Computed values

Within PET-OMat corrected by r²SCAN, by thermodynamic integration, USrBa₂O₆ in P2₁/c is found to have a heat of fusion by a potential corrected by DFT of 229 kJ/mol, a volume change on fusion from a machine-learning potential with DFT corrections of 16.3 % and a m.p. of 2375 K. fluorite-type ScH₂ (element: Sc) was studied in r²SCAN, harmonic, where its band-edge frequency ratio f_upper/f_lower of the first phononic bandgap calculated with r2SCAN (1 if no gap exists) equals 3.05, its r2SCAN ZPE equals 150.9 meV atom⁻¹, its r²SCAN-calculated S_vib at 298 K equals 27.9 J/(mol K), its r2SCAN harmonic phonon heat capacity at 298 K equals 29.7 J/(mol K), its mean vibration frequency of scandium atoms with the r²SCAN meta-GGA equals 219 cm⁻¹ and its single-axis r.m.s. atomic displacement √⟨u²⟩ of Sc at T = 298 K (r2SCAN meta-GGA) equals 0.07 Å. Within PBEsol, harmonic, Ba₂TlNaTe₄ in I4̄2m is found to have a PBEsol first phonon gap edge ratio (upper/lower, 1 if gapless) of 1, an E_ZPE from PBEsol phonons of 15.7 meV atom⁻¹, a harmonic lattice entropy at 298 K from PBEsol phonons of 402.4 J/(mol K) and a constant-volume heat capacity at 298 K (PBEsol, harmonic approximation) of 196.0 J/(mol K). Experiment gives Hf (P63/mmc) a linear thermal expansion coefficient of 5.9 10⁻⁶/K (hcp, 273 to 1273 K), a Grüneisen parameter of 0.98, a heat capacity of 25.7 J/(mol K) (hcp, 298 K, commercially pure, 0.2-3% Zr) and a standard entropy of 43.5 J/(mol K) (hexagonal, 298 K). hcp Hf in P63/mmc was studied in PBEsol, where its lowest q = 0 optical phonon frequency ν_opt (minus sign if imaginary) equals 78.40 cm⁻¹, its direction-averaged CLTE at 300 K equals 6.420 ×10⁻⁶ K⁻¹, its Grüneisen parameter at 300 K equals 1.147, its heat capacity at constant pressure (300 K) equals 25.18 J/(mol K) and its S(298.15 K) equals 44.96 J/(mol K). Within r²SCAN, harmonic, LiBF4 in Cmcm is found to have a band-edge frequency ratio f_upper/f_lower of the first phononic bandgap calculated with r2SCAN (1 if no gap exists) of 1.38, a r2SCAN ZPE of 83.0 meV atom⁻¹ and a r²SCAN-calculated S_vib at 298 K of 112.8 J/(mol K). Within r²SCAN+rVV10, harmonic, CLYC (YLiCs₂Cl₆) is found to have a r²SCAN-calculated S_vib at 298 K of 406 J/(mol K), a min. cell-doubling phonon freq. (r2SCAN, imaginary as negative) of 39 cm⁻¹, a r2SCAN wavenumber of the highest optical mode at Γ excluding the non-analytical term of 290 cm⁻¹, an average phonon frequency ⟨ω⟩ calculated with r2SCAN of 136 cm⁻¹, a r2SCAN ZPE of 25.3 meV atom⁻¹ and a ratio of the upper to the lower edge of the first phononic band gap (r2SCAN with van der Waals correction, 1 if gapless) of 1.05. Experiment gives AuMg (Pm-3m) a heat capacity of 49.8 J/(mol K) (290 to 373 K, mean over 17-100 C). CsCl-type AuMg was studied in PET-OMAD-S (machine-learned potential), where its direction-averaged CLTE at 300 K equals 21.18 ×10⁻⁶ K⁻¹, its Grüneisen parameter at 300 K equals 2.391, its heat capacity at constant pressure (300 K) equals 49.36 J/(mol K) and its S(298.15 K) equals 80.42 J/(mol K). As measured, AlCuO2 (R-3m) has a standard entropy of 67 J/(mol K) (298 K). Within PBE, delafossite AlCuO₂ in R3̄m is found to have a S(298.15 K) of 67.08 J/(mol K).